1. tetragonal molybdenum disilicide (110)/trigonal BaMg2As2(0001) interface: r²SCAN+rVV10 shortest film–substrate distance 2.58 angstrom, interfacial dipole energy 1.17 eV
2. ordered In0.25Ga0.75Te0.5S0.5 (P3m1, #156), +2.25% shear strain between [1-100] and [11-20]: rVV10 lowest q = 0 optical phonon frequency ν_opt (minus sign if imaginary) 19.20 cm⁻¹
3. MgRhF6 (C2/m): r²SCAN+rVV10 monolayer total magnetic moment 1 μB per formula unit, out-of-plane distance between a layer's outermost nuclei 2.51 angstrom, interlayer spacing in the crystal 4.09 angstrom, d_min (interlayer, atom to atom) 2.83 angstrom
4. baddeleyite-type hafnium oxide, Ta-La pair (Ta_Hf–La_Hf): HSE06 (remark: the host may rearrange around La_Hf–Ta_Hf(+2)) (+1/+2) level relative to the valence band maximum 0.22 eV, (+1/+2) level's depth below the conduction band minimum 5.46 eV
5. chalcopyrite magnesium germanium phosphide (001)/cation-ordered rock-salt lithium orthoniobate (100) interface: r²SCAN+rVV10 shortest film–substrate distance 1.73 angstrom
6. sodium orthoborate (Na3BO3) (P21/c, #14), holes: r²SCAN+SOC (remark: The holes are so heavy that they may hop rather than move in bands, which the calculation assumes) 600 K Seebeck coefficient when doped to 1e+18 carriers per cubic centimeter 838 μV/K, 600 K Seebeck coefficient when doped to 1e+19 carriers per cubic centimeter 640 μV/K, 600 K Seebeck coefficient when doped to 1e+20 carriers per cubic centimeter 442 μV/K, 600 K Seebeck coefficient when doped to 1e+21 carriers per cubic centimeter 244 μV/K
7. Rb3SrPu2O9 (Cm, #8): r²SCAN hole effective mass along b 7.8 m_e
8. Sc2Zn3Ge (Fmmm, #69): r²SCAN d ln M/d ln V 0.45, bulk modulus under hydrostatic loading 89.2 GPa
9. Sr4OF6 (P42/nmc, #137): r²SCAN pressure coefficient of the band gap dE_g/dP 54.5 meV/GPa, theoretical volume deformation potential of the band gap a_V -3.82 eV, theoretical V(∂E_g^dir/∂V) -3.82 eV, bulk modulus under hydrostatic loading 70.2 GPa
10. HfTaN (P4/nmm, #129): r²SCAN K_0 236 GPa
11. Hf2Fe3Pt (P63/mmc, #194): r²SCAN ω_p 2.03 eV, Fermi-surface rms average of v_F 2.69 ×10⁵ m/s, bulk resistivity × electron mean free path 36.3 ×10⁻¹⁶ Ω m², minimum plasma frequency 1.90 eV, maximum Drude plasma frequency 2.09 eV, ρλ product along the best axis 34.0 ×10⁻¹⁶ Ω m²
12. Y2Co2IrB6 (Cmmm, #65): r²SCAN real permittivity ε′ at 633 nm 3.8, optical dielectric constant (imaginary part, 633 nm) 23